Calculated properties

BaFe4Cu5Sn4 (I4/mcm)
functional: DFT-PBE
total magnetic moment: 0.00 μB/formula unit